First-principles data

We ran Boltzmann equation in r2SCAN on Zr2N2Po (P63/mmc) (remark: without scattering by electrons; metallic, and in good metals electrons carry most of the heat; the lattice part leaves out scattering by electrons, so may be too high) and found that its κ<sub>L</sub>,max/κ<sub>L</sub>,min at 300 K (r2SCAN, BTE) is 2.42, its lattice contribution to the thermal conductivity along the least conducting axis at 300 K, calculated by solving the BTE with the r²SCAN functional is 5.80 W m-1 K-1 and its average lattice thermal conductivity at 300 K from the Boltzmann transport equation with r2SCAN is 11.31 W m-1 K-1.

We ran Boltzmann equation in r2SCAN on Be<sub>4</sub>Te<sub>3</sub>Se (P-4m2, No. 115) and found that its κ<sub>L</sub>,max/κ<sub>L</sub>,min at 300 K (r2SCAN, BTE) is 1.46, its lattice contribution to the thermal conductivity along the least conducting axis at 300 K, calculated by solving the BTE with the r²SCAN functional is 30.46 W m-1 K-1, its r2SCAN average phonon linewidth-to-frequency ratio at 300 K is 0.4 % and its average lattice thermal conductivity at 300 K from the Boltzmann transport equation with r2SCAN is 39.72 W m-1 K-1.